* LuTiO3 (Pnma): r²SCAN+U calculated density 7.97 g/cm3, ΔE vs. competing phases -10 meV per atom
* rhombohedral Cu2KAsBr6 (R-3): r²SCAN+rVV10 mean atoms-in-molecules (AIM) charge on K 0.85 e, mean atoms-in-molecules (AIM) charge on Cu 0.56 e, mean atoms-in-molecules (AIM) charge on As 1.02 e, mean atoms-in-molecules (AIM) charge on Br -0.50 e
* Cs2KPa3S8 (Cm): hybrid DFT (HSE06) computed direct band gap 0.78 eV
* tetragonal ordered Hf0.5Ti0.5O2 (I41/a), neutral Hf vacancy defect, at the Hf-rich extreme: DFT (r2SCAN) formation energy without structural relaxation 19.60 eV, change in total magnetic moment 2 μ_B
* orthorhombic Cu2NiLa3 (Pnma): DFT (r2SCAN) Ni–Cu nearest-neighbor distance 2.52 Å, La–Ni nearest-neighbor distance 2.76 Å
* rhombohedral NiI3 (R-3): r²SCAN+U+rVV10 Ni–I nearest-neighbor distance 2.70 Å
* BaSrIn (I4mm): DFT (r2SCAN) magnetic moment on the barium atom 0.06 μ_B, magnetic moment on the strontium atom 0.03 μ_B, magnetic moment on the indium atom -0.04 μ_B
* tetragonal SrBa2Ge2 (P4/mbm): DFT (r2SCAN) DOS at EF 0.95 per eV per atom